Computed values

Compound, Symmetry, Case, Method, Remark, Result
zinc blende Si0.5Ge0.5, -, "substitutional C impurity at the Si site neighboring a Ge vacancy defect (CSi–VGe), long-range-ordered alloy", DFT-r2SCAN, C_Si–v_Ge(0) can rearrange into a lower defect, lowest energy found relative to the nearest-neighbour configuration for defects 4.6 Å apart in charge state 0 0.22 eV
o-HfO2, #29, substitutional F impurity at the O site neighboring a substitutional La impurity at the Hf site (FO–LaHf), DFT-r2SCAN, -, lowest energy found relative to the nearest-neighbour configuration for defects 4.8 Å apart in charge state 0 0.14 eV; lowest energy found relative to the nearest-neighbour configuration for defects 4.94 Å apart in charge state 0 0.21 eV